Simulation summary

Task: estimate the DFT (r2SCAN) result for moganite-type aluminium orthophosphate.
Answer: hole polaron level depth (ε_pol − E_VBM) 2.16 eV and self-trapping energy for holes 0.79 eV

Task: estimate the DFT (r2SCAN) result for Mg₂GeSiN₄ in #31.
Answer: hole polaron level depth (ε_pol − E_VBM) 0.80 eV and self-trapping energy for holes 0.25 eV